First-principles data

[rVV10] Hf2TiSe3S3 (P1), pressure: 1.5 GPa (remark: without LO-TO splitting): highest-frequency Γ mode without LO–TO splitting = 310 cm-1
[r2SCAN+rVV10] WO2F2 (Pmc21) (remark: has imaginary modes; without LO-TO splitting): highest-frequency Γ mode without LO–TO splitting = 1044 cm-1
[GGA-PBEsol] NbB (Pnma) (remark: without LO-TO splitting): highest-frequency Γ mode without LO–TO splitting = 638 cm-1
[DFT-LDA] BaHgAsH (P4/nmm) (remark: without LO-TO splitting): highest-frequency Γ mode without LO–TO splitting = 829 cm-1